Computed values

Calculations on tetragonal NbPd₂Zn (P4/mmm, no. 123) with r²SCAN yield a bulk modulus of 183 GPa.

With r²SCAN, we obtain for orthorhombic Y₂GaGe (Amm2, no. 38) a bulk modulus of 80 GPa.

With r²SCAN, we obtain for monoclinic Y₅Ir₂O₁₂ (C2/m, no. 12) a computed band gap of 0.25 eV.

With PBEsol, we obtain for monoclinic BaCa₃Sn₂Sb₄ (C2, no. 5) (at 2 GPa) a density of states within about 0.2 eV of the Fermi level of 0.377 states/eV per atom.

Calculations on monoclinic Hg₃SeS₂ (Cc, no. 9) with r2SCAN+rVV10 yield a nearest neighbours (Hg–S) of 2.54 Å and a nearest neighbours (Hg–Se) of 2.65 Å.

With r²SCAN, we obtain for orthorhombic RuPO₄ (Cmcm, no. 63) a net moment of 0.00 μB per atom.

With r²SCAN, we obtain for monoclinic cesium lithium tungstate (Cc, no. 9) an electron density of states mass of 0.59 m_e, an effective density of conduction states at 300 K of 1.1e+19 per cm³, a distance to the next conduction band of 0.41 eV, a hole mass of 6.7 m_e, a hole density of states mass of 8.1 m_e and an effective density of valence states at 300 K of 5.7e+20 per cm³.

With r²SCAN, we obtain for GaZr3N2 (P63/mmc) a states at the Fermi level of 0.46 per eV per atom.

Calculations on rhombohedral ordered Hg₀.₂₅Zn₀.₇₅S (R3m, no. 160) with r²SCAN yield a lowest optical phonon at the zone centre (negative if imaginary) of 27.81 cm⁻¹.

With r²SCAN, we obtain for tetragonal In₂RuO₆ (P4₂/mnm, no. 136) (remark: the magnetic order is undecided) a net moment of 0.22 μB per atom.

With r²SCAN, we obtain for trigonal CoNi₂Ga₆ (P3̄m1, no. 164) an energy of formation of -0.23 eV per atom.

Calculations on Cu4Au5In (P4/mmm) with r²SCAN yield a volume of 15.5 Å³ per atom.

With r²SCAN, we obtain for Rb6In5GeAs6 (P-1) (middle pair) (remark: doubtful) an interaction energy of the pair (negative for attraction) of -0.036 eV.

Calculations on V_Ga in rhombohedral CdGaPS (R3m, no. 160) with r2SCAN with HSE06 band edges yield a unpaired electrons (charge +3) of 0.00, a unpaired electrons (charge +1) of 0.00, a unpaired electrons (charge -2) of 1 and a unpaired electrons (charge -3) of 0.00.

With r2SCAN with HSE06 band edges, we obtain for P_Ga in 2H-gallium phosphide a zero phonon line (electron capture at charge +1) of 1.19 eV, a relaxation energy (electron capture at charge +1) of 0.45 eV, a mean phonon energy (electron capture at charge +1) of 24 meV, a lower bound on the Huang Rhys factor (electron capture at charge +1) of 18.7, a classical barrier to nonradiative capture (electron capture at charge +1) of 0.31 eV and an emission peak if radiative (electron capture at charge +1) of 0.74 eV.

Calculations on monoclinic Mg₂Ag₄Zn₃ (C2/m, no. 12) with r²SCAN yield a states at the Fermi level per eV per atom of its element (Ag 4d) of 0.028 and a states at the Fermi level per eV per atom of its element (Zn 3d) of 0.004.

Calculations on orthorhombic CoIrPt₁₄ (Amm2, no. 38) with r²SCAN yield a states at Fermi level with spin-orbit coupling of 1.36 per eV per atom and a cohesive energy with spin-orbit coupling of 5.17 eV/atom.

Calculations on K2Na2IO6 (C2/m) with r²SCAN yield a nearest neighbours (I–O) of 1.87 Å, a nearest neighbours (Na–O) of 2.33 Å and a nearest neighbours (K–O) of 2.66 Å.

With r2SCAN+rVV10, we obtain for AgHgSI (P212121) a mean phonon frequency (Ag) of 66 cm-1, a mean phonon frequency (Hg) of 67 cm-1, a mean phonon frequency (S) of 266 cm-1 and a mean phonon frequency (I) of 73 cm-1.

Calculations on Y2Ni2Ir (C2/c) with r²SCAN yield a nearest neighbours (Ni–Ni) of 2.50 Å, a nearest neighbours (Ni–Ir) of 2.52 Å and a nearest neighbours (Y–Ni) of 2.78 Å.

Calculations on K4Sr2TiAs4 (Cc) with r2SCAN+rVV10 yield a field gradient Vzz (Ti) of -0.96 ×10²¹ V/m², a field gradient's asymmetry (Ti) of 0.12, a quadrupole coupling size (Ti) of 5.75 MHz and a highest NQR line (Ti) of 1.23 MHz.

Calculations on hexagonal lanthanum phosphide (P6₃/mmc, no. 194) with r2SCAN+rVV10 yield a nearest neighbours (La–P) of 3.01 Å.

With r2SCAN+rVV10, we obtain for monoclinic tantalum triselenide (P2₁/m, no. 11) (at 600 kelvin) a median speed (heat carriers along the worst direction) of 1.2 km/s and a median lifetime (heat carriers along the worst direction) of 46 ps.

Calculations on monoclinic AlBNP (C2/m, no. 12) (at 5 GPa) with mBJ yield a mean electron mass of 0.61 electron masses.